Computed values

With HSE06 hybrid DFT, we obtain for the (101) facet of Cu₂O₄Y (I4₁/a, tetragonal) (terminated by O over YO, from the bulk band edges) a surface electron affinity χ of 4.4 eV.
With HSE06 hybrid DFT, we obtain for the (001) facet of Sc₂S₃ (scandium(III) sulfide) (Fddd, orthorhombic) (terminated by ScS₂ over Sc₂S₂, from the bulk band edges) a surface electron affinity χ of 3.9 eV.
With r2SCAN meta-GGA, we obtain for the (010) surface of Na3AlH6 (P21/c) (ending in H over H and NaH, from the bulk band edges) a surface electron affinity χ of 1.9 eV.
Calculations on the (110) surface of BaP10 (Cmc21) (ending in P over P and P, from the bulk band edges) with HSE06 hybrid DFT yield a surface electron affinity χ of 3.5 eV.
Calculations on the (101̄) facet of La₂NiMnO₆ (lanthanum nickel manganite) (P2₁/c, monoclinic) (terminated by O over O and O, from the bulk band edges) with r2SCAN+U yield a surface electron affinity χ of 4.1 eV.
With HSE06 hybrid DFT, we obtain for the (111) facet of vacancy-ordered double perovskite cesium tellurium chloride (terminated by CsCl₃ over Te, from the bulk band edges) a surface electron affinity χ of 3.2 eV.
With HSE06 hybrid DFT, we obtain for the (010) surface of AlTaO4 (Pbcn) (ending in 2 O over Al, from the bulk band edges) a surface electron affinity χ of 2.9 eV.
With HSE06 hybrid DFT, we obtain for the (100) surface of C15H12CoN6O3 (P-1) (ending in N (out of CNH2) over N, C (out of C3NH), C, C, 2 C, H, C2NH (out of C3NH), C, C, NH, CH2 (out of CNH2) and H, from the bulk band edges) a surface electron affinity χ of 3.0 eV.
With r2SCAN meta-GGA, we obtain for the (10-11) surface of Sr6CaZr(BO3)6 (R-3) (ending in Sr over 2 O, from the bulk band edges) a surface electron affinity χ of 0.0 eV.
Calculations on the (101̄1) facet of CaSb₂Zn₂ (P3̄m1, trigonal) (terminated by Zn over Sb, from the bulk band edges) with HSE06 hybrid DFT yield a surface electron affinity χ of 3.4 eV.
Calculations on the (110) facet of monoclinic barium magnesium disilicate (terminated by O over O and Si, from the bulk band edges) with r2SCAN meta-GGA yield a surface electron affinity χ of 1.2 eV.
With r2SCAN+rVV10, we obtain for the (11-1) surface of Cu2CdSnTe3S (Cm) (ending in Te over Sn, from the bulk band edges) a surface electron affinity χ of 4.6 eV.
With r2SCAN+U, we obtain for the (21̄1̄4) facet of CoO₆SnTe (P3̄1c, trigonal) (terminated by a half-occupied layer of O over a half-occupied layer of O and O, from the bulk band edges) a surface electron affinity χ of 5.6 eV.